When NaLiSe [F-43m] is calculated with DFT (LDA), the enthalpy of mixing ΔH_mix from the Fm-3m end members Li2Se and Na2Se is 53.82 meV per atom.